Computed values

According to DFT (r2SCAN), YMn6Sn4Ge2 [P6/mmm] has a hull distance of 11 meV/atom, a cohesive energy of the solid of 3.65 eV atom⁻¹, a Fermi-level density of states of 0.52 per eV per atom, a bare Sommerfeld coefficient of 16.0 mJ/(mol K²), a density of 7.41 g cm⁻³ and an E$_{form}$ (SOC) of -0.246 eV atom⁻¹.
According to DFT (r2SCAN), cubic Ca$_{3}$AlO [Pm$\bar{3}$m, #221] has a hull distance of 13 meV/atom, a cohesive energy of the solid of 3.94 eV atom⁻¹, a Fermi-level density of states of 0.54 per eV per atom, a bare Sommerfeld coefficient of 6.30 mJ/(mol K²) and a density of 2.42 g cm⁻³.
According to DFT (r2SCAN), Y4BSe2S [I-4m2] has a hull distance of 56 meV/atom, a cohesive energy of the solid of 5.56 eV atom⁻¹, a Fermi-level density of states of 0.24 per eV per atom, a bare Sommerfeld coefficient of 4.56 mJ/(mol K²) and a density of 5.17 g cm⁻³.
According to DFT (r2SCAN), tetragonal TiWCr [I4mm, #107] has a hull distance of 122 meV/atom, a cohesive energy of the solid of 5.29 eV atom⁻¹, a Fermi-level density of states of 0.96 per eV per atom, a bare Sommerfeld coefficient of 6.81 mJ/(mol K²), a density of 10.84 g cm⁻³ and an E$_{form}$ (SOC) of 0.094 eV atom⁻¹.
According to DFT (r2SCAN), orthorhombic Sc$_{3}$Hf$_{3}$FeTe$_{2}$ [Amm2, #38] has a hull distance of 69 meV/atom, a cohesive energy of the solid of 5.07 eV atom⁻¹, a Fermi-level density of states of 0.71 per eV per atom, a bare Sommerfeld coefficient of 15.12 mJ/(mol K²), a density of 8.52 g cm⁻³ and an E$_{form}$ (SOC) of -0.577 eV atom⁻¹.
According to r2SCAN+rVV10, tetragonal Ba$_{4}$LaSe$_{5}$ [I4/mmm, #139] has a hull distance of 41 meV/atom, a cohesive energy of the solid of 4.99 eV atom⁻¹, a Fermi-level density of states of 0.24 per eV per atom, a bare Sommerfeld coefficient of 5.6 mJ/(mol K²) and a density of 5.27 g cm⁻³.
At the DFT (r2SCAN) level, Sc3Cu4Si4 [Immm] shows a hull distance of 0.0 meV/atom, a cohesive energy of the solid of 4.86 eV atom⁻¹, a Fermi-level density of states of 0.20 per eV per atom, a bare Sommerfeld coefficient of 5.2 mJ/(mol K²) and a density of 5.08 g cm⁻³.
At the DFT (r2SCAN) level, hexagonal Gd$_{3}$NiGa$_{5}$ [P$\bar{6}$2m, #189] shows a hull distance of 27 meV/atom, a cohesive energy of the solid of 4.11 eV atom⁻¹, a Fermi-level density of states of 0.25 per eV per atom, a bare Sommerfeld coefficient of 5.31 mJ/(mol K²) and a density of 8.29 g cm⁻³.
According to DFT (r2SCAN), hexagonal Ti$_{6}$IrTe$_{2}$ [P$\bar{6}$2m, #189] has a hull distance of 73 meV/atom, a cohesive energy of the solid of 5.01 eV atom⁻¹, a Fermi-level density of states of 0.76 per eV per atom, a bare Sommerfeld coefficient of 16.20 mJ/(mol K²), a density of 7.56 g cm⁻³ and an E$_{form}$ (SOC) of -0.591 eV atom⁻¹.
At the DFT (r2SCAN) level, V2PdPt [Cmmm] shows a hull distance of 60 meV/atom, a cohesive energy of the solid of 5.22 eV atom⁻¹, a Fermi-level density of states of 0.91 per eV per atom, a bare Sommerfeld coefficient of 8.60 mJ/(mol K²), a density of 11.78 g cm⁻³ and an E$_{form}$ (SOC) of -0.435 eV atom⁻¹.
At the r2SCAN+rVV10 level, rhombohedral PaHCl [R$\bar{3}$m, #166] shows a hull distance of 73 meV/atom, a cohesive energy of the solid of 4.59 eV atom⁻¹, a Fermi-level density of states of 0.63 per eV per atom, a bare Sommerfeld coefficient of 4.44 mJ/(mol K²), a density of 8.41 g cm⁻³ and an E$_{form}$ (SOC) of -1.095 eV atom⁻¹.
At the DFT (r2SCAN) level, rhombohedral ThPa$_{4}$O$_{10}$ [R$\bar{3}$m, #166] shows a hull distance of 10 meV/atom, a cohesive energy of the solid of 7.89 eV atom⁻¹, a Fermi-level density of states of 0.34 per eV per atom, a bare Sommerfeld coefficient of 12.2 mJ/(mol K²), a density of 10.6 g cm⁻³ and an E$_{form}$ (SOC) of -3.912 eV atom⁻¹.